Calculated properties

1. Cs2KCrCl6 (space group Fm-3m): HSE06 with independent particles, at long wavelengths long-wave birefringence by independent particles on HSE06's bands 0.000, long-wave refractive index by independent particles on HSE06's bands 1.68